Na3Ce2PuS6 in C2/m
functional: DFT (r2SCAN)
conduction-band effective mass: 41.00 m_0

C12H6S6 in No. 15, in the C12H6Se6 lattice
functional: HSE06+D3(BJ)
conduction-band effective mass: 1.75 m_0

Rb2RuCl5F in No. 107
functional: r2SCAN+rVV10
conduction-band effective mass: 45.00 m_0

Tl4ErY3S8 in No. 166
functional: r2SCAN+rVV10
conduction-band effective mass: 0.93 m_0

LiMgScBr6 in No. 163
functional: r2SCAN+rVV10
conduction-band effective mass: 5.60 m_0

MnP2O7 in P-1
functional: r2SCAN+U
conduction-band effective mass: 6.20 m_0

KAgSeO4 in P31c
functional: DFT (r2SCAN)
conduction-band effective mass: 0.49 m_0

Ge5Si2 in No. 160, at 3 gigapascals
functional: DFT (r2SCAN)
conduction-band effective mass: 0.25 m_0

KMgAgTe2 in No. 119
functional: DFT-PBEsol
conduction-band effective mass: 0.15 m_0

silver tetrafluoroaurate in No. 70
functional: DFT (r2SCAN)
conduction-band effective mass: 5.60 m_0

C2H6MgO6 in Pbca
functional: r2SCAN+rVV10
conduction-band effective mass: 4.50 m_0

ZrW2O8 in P-3m1
functional: r2SCAN+D3(BJ)
conduction-band effective mass: 0.81 m_0